Simulation summary

Within r²SCAN, K3Ta3O6(BO3)2 in P-62m is found to have an electron density of states mass of 0.65 m_e, an effective density of conduction states at 300 K of 1.3e+19 per cm³, a distance to the next conduction band of 0.43 eV, a hole mass of 5.2 m_e, a hole density of states mass of 12 m_e and an effective density of valence states at 300 K of 9.9e+20 per cm³.
Fr3Cu3Sb2 in R-3m was studied in r2SCAN+rVV10, where its nearest neighbours (Cu–Sb) equals 2.50 Å and its nearest neighbours (Fr–Cu) equals 3.84 Å.
Within r2SCAN+rVV10, C24H28N2O6 in P-1 is found to have an elastic constant (C44) of 9.3 GPa, an elastic constant (C55) of 3.6 GPa, an elastic constant (C66) of 4.7 GPa, an elastic constant (C14) of 0.6 GPa, an elastic constant (C15) of 0.9 GPa and an elastic constant (C16) of -0.9 GPa.
Within r²SCAN, Cu2Ge in Pnma is found to have a reflectance (450 nm) of 62 %, a reflectance (550 nm) of 71 %, a reflectance (633 nm) of 77 % and a reflectance (650 nm) of 78 %.
Y2In2Al in C2/m was studied in r²SCAN, where its mean Bader charge (Y) equals 1.52 e, its mean Bader charge (In) equals -1.45 e and its mean Bader charge (Al) equals -0.14 e.
Ga2Cr4O9 in P-3c1 was studied in HSE, where its sizes of the largest moments within atomic spheres (Cr) equals 2.46 μB.
La2RuGa6 in Fm-3m was studied in r²SCAN, where its wavelength (dip in reflectance) equals 530 nm and its reflectance (dip in reflectance) equals 47 %.
Within r²SCAN, Cu17AlP9 in I-4m2 is found to have a net moment of 0.00 μB per atom.